titanium monosilicide [Cmmm] by r²SCAN → unit cell volume (4 atoms) 57.50 Å³
D022 VPd₃ by r²SCAN → volume of the conventional unit cell 115.9 Å³, number of formula units Z 2
Rb2V2Br5Cl [Amm2] by HISS (remark: not the ground state) → unit cell volume 621.0 Å³, number of formula units Z 2
NdCuGa₃ [I4mm] by PBEsol → unit cell volume 179.6 Å³, number of formula units Z 2
CoNiSi₂ [P4/mmm] by GFN1-xTB (tight binding) → unit cell volume (Z = 1) 46.72 Å³, volume per atom 11.68 Å³
Ti3O2 [C2/m] by r2SCAN+U → conventional cell volume (Z = 4) 234.2 Å³
C20H28S4 [P-1] by r2SCAN+D3(BJ) (remark: doubtful: the cell isn't fully relaxed) → unit cell volume 481.7 Å³, number of atoms in the cell 52
sigma-phase Ta₂Al by r2SCANh → cell volume 508.2 Å³, number of atoms in the cell 30, volume per atom 16.94 Å³
antiperovskite La3InN [Pm-3m] by PET-MAD-S 1.6 (machine-learned potential) → cell volume V (5 atoms) 133.2 Å³
PtSn₁₁O₂₄ [Pmmm] by r²SCAN → unit-cell volume 431.6 Å³, number of atoms in the cell 36, volume per atom 11.99 Å³
LiBe2B4 [Immm] by r²SCAN → volume of the conventional unit cell (14 atoms) 109.5 Å³
K₂Mg₂Si₂O₇ [P-31m] by B1WC → unit cell volume 145.4 Å³, number of formula units Z 1, volume per atom 11.18 Å³
ruthenium(IV) oxide [C2/m] by MACE-MPA-0 (machine-learned potential) → volume of the unit cell (18 atoms) 209.6 Å³
2H-gallium(II) sulfide by r2SCAN-L → volume of the conventional unit cell (Z = 4) 183.6 Å³
Ca₂AsBr [R-3m] by LDA → unit cell volume (hexagonal axes) 313.3 Å³, number of formula units Z 3
RbCoZrF₇ [Cmcm] by PBE+U → volume of the conventional unit cell (40 atoms) 601.6 Å³
MoNbN₂ [P-6m2] by PET-MAD-S 1.6 (machine-learned potential) → conventional cell volume (4 atoms) 41.47 Å³
matlockite-type BaFCl by r²SCAN → cell volume 140.0 Å³, number of formula units Z 2
Fe₅BPb₂ [I4/mcm] by PBEsol (remark: doubtful: it relaxed to a cell whose proportions differ from the given one's by over 8%) → unit cell volume (Z = 4) 448.0 Å³
NiWO4 [P2/c] by SevenNet-l3i5 (machine-learned potential) → cell volume V (12 atoms) 134.9 Å³
TaRuAs [F-43m] by LDA → conventional cell volume (12 atoms) 201.6 Å³, volume per atom 16.80 Å³
Fe₂Cr₃O₈ [P6₃mc] by r2SCAN+U → volume of the conventional unit cell (Z = 2) 269.9 Å³
CsBiIn2Br6 [R3] by r²SCAN → cell volume (hexagonal axes, Z = 3) 1261 Å³, volume per atom 42.04 Å³
Al2P [P-3m1] by LDA → unit cell volume 98.09 Å³, number of atoms in the cell 6, volume per atom 16.35 Å³